## trigonal V₂CH₂ in P3̄m1, (0001) surface plane
GGA-PBEsol results
work function: 4.61 eV

## orthorhombic intermetallic Dy₆Ni₂Ga in Immm, (100) surface plane, spin-unpolarized
r²SCAN results
work function: 2.88 eV